First-principles data

columbium (Im3̄m) by r2SCAN meta-GGA => volume of the conventional unit cell 36.02 Å³, number of atoms in the cell 2, volume per atom 18.01 Å³
oldhamite (calcium monosulfide) by MACE-MPA-0 (a learned potential that was trained on PBE), at its own relaxed structure and not DFT's => unit-cell volume (Z = 4) 187.5 Å³
double perovskite CoO₆Pr₂Ru by r2SCAN+U => unit cell volume 247.4 Å³, number of formula units Z 2, volume per atom 12.37 Å³
AsLaMgO (P4/nmm) by GGA-PBEsol => unit cell volume 158.5 Å³, number of formula units Z 2
Ba2Ca3O5 (C2/m) by r2SCAN meta-GGA => unit-cell volume (160 atoms) 2629 Å³, volume per atom 16.43 Å³
MoRu (Pmma) by DFT-LDA => volume of the conventional unit cell (Z = 2) 56.25 Å³, volume per atom 14.06 Å³
1T-platinum(IV) selenide by r2SCAN+D4 => unit-cell volume (3 atoms) 64.68 Å³, volume per atom 21.56 Å³
Al₅Co₄Ta (P4/mmm) by MACE-MPA-0 (machine-learned potential) => unit cell volume 125.6 Å³, number of formula units Z 1, volume per atom 12.56 Å³
SrNi4Ga2 (I4/mcm) by GGA-PBEsol => cell volume (Z = 4) 410.6 Å³, volume per atom 14.66 Å³
CoGaMn₂ (F4̄3m) by SevenNet-l3i5 (machine-learned potential) => unit-cell volume 199.2 Å³, number of atoms in the cell 16
MoTaW₁₄ (Cmmm) by r2SCAN meta-GGA => volume of the conventional unit cell 511.7 Å³, number of formula units Z 2
Cd₂MgSe₄Zn (P3m1) by GGA-PBEsol => volume of the conventional unit cell 210.1 Å³, number of formula units Z 1, volume per atom 26.26 Å³
C₃₄H₃₀N₄S₂ (P1̄) by r2SCAN+rVV10 => unit cell volume 666.4 Å³, number of atoms in the cell 70
Al₃GaN₃P (Amm2) by PET-OMat-S (machine-learned potential) => unit-cell volume 208.2 Å³, number of atoms in the cell 16
V3Tc2MnRu2 (Fmmm) by r2SCAN+rVV10 => volume of the conventional unit cell (32 atoms) 427.2 Å³
CaS₅Sn₂ (Pmmn) by r2SCAN+rVV10 => volume of the conventional unit cell 428.4 Å³, number of atoms in the cell 16